Calculated properties

Calculations on monoclinic sodium hexafluoroscandate with r²SCAN+rVV10 yield a magnetic moment of 0.00 μB per atom. Calculations on TcCo5Ga2 [I4/mmm] with r²SCAN yield a magnetic moment of 1.04 μB per atom.